{"compound": "PaRhIn5", "space_group": "P4/mmm", "method": "r²SCAN", "net moment per formula unit [μB]": 0.00}
{"compound": "perovskite barium stannate", "method": "HSE", "total magnetic moment [μB/formula unit]": 0.00}
{"compound": "Sr2Mn2RhSb4", "space_group": "P4mm, #99", "method": "r²SCAN", "net magnetic moment [μB/formula unit]": 0.00}
{"compound": "TlHgF3", "space_group": "Pm-3m, #221", "method": "GGA-PBE", "total spin moment [μB per formula unit]": 0.00}
{"compound": "Ti7C2O3N2", "space_group": "R-3m", "method": "r²SCAN", "total spin moment [μB per formula unit]": 0.00}
{"compound": "BaY2PdO5", "space_group": "P4/mbm", "method": "r²SCAN", "magnetic moment per formula unit [μB]": 0.00}
{"compound": "LiSn3Se4", "space_group": "Pm-3m, #221", "method": "r2SCAN+rVV10", "total spin moment [μB per formula unit]": 0.00}
{"compound": "HfCo3P2", "space_group": "P6/mmm, #191", "method": "r²SCAN", "remark": "another spin order may be lower", "magnetic moment per formula unit [μB]": 1.53}